Computed values

| Crystal | Space group | Method | Result |
|---|---|---|---|
| BiAgBa | No. 187 | r²SCAN+rVV10 | plasma energy ħω_p 0.81 eV; vF,rms 6.22 ×10⁵ m/s; ρ0λ product 540 ×10⁻¹⁶ Ω m²; smallest intraband plasma frequency 0.35 eV; maximum plasma energy ħω_p 0.96 eV; resistivity × MFP along the best axis 397 ×10⁻¹⁶ Ω m² |
| BaAu12 | I4/mmm | DFT (r2SCAN) | plasma energy ħω_p 4.78 eV; vF,rms 8.55 ×10⁵ m/s; ρ0λ product 19.6 ×10⁻¹⁶ Ω m²; smallest intraband plasma frequency 4.47 eV; maximum plasma energy ħω_p 4.93 eV; resistivity × MFP along the best axis 19.2 ×10⁻¹⁶ Ω m² |
| FeRuAl2 | P2/m | DFT (r2SCAN) | plasma energy ħω_p 2.48 eV; vF,rms 2.95 ×10⁵ m/s; ρ0λ product 26.4 ×10⁻¹⁶ Ω m²; smallest intraband plasma frequency 2.14 eV; maximum plasma energy ħω_p 2.74 eV; resistivity × MFP along the best axis 21.4 ×10⁻¹⁶ Ω m² |
| CuSbSe | No. 198 | DFT (r2SCAN) | plasma energy ħω_p 2.59 eV; vF,rms 3.17 ×10⁵ m/s; ρ0λ product 25.0 ×10⁻¹⁶ Ω m² |